formula; system; method; metastable (0/-1) charge transition level above the VBM [eV]; metastable (-1/-2) charge transition level above the VBM [eV]
sinoite (disilicon dinitride oxide); P_Si–Al_Si pair; r2SCAN; 5.41; 3.93